Simulation summary

huntite-type cerium scandium borate by r²SCAN+U and HSE06 -> centre of the most intense infrared absorption band 1221 cm^-1, maximum IR mode intensity 8248 km/mol, sum of infrared (IR) band intensities 22289 km/mol, highest polar LO phonon frequency 1425 cm^-1
Sr2(PO4)I (space group P21/c) by r²SCAN -> centre of the most intense infrared absorption band 1007 cm^-1, maximum IR mode intensity 794 km/mol, sum of infrared (IR) band intensities 3924 km/mol, highest polar LO phonon frequency 1119 cm^-1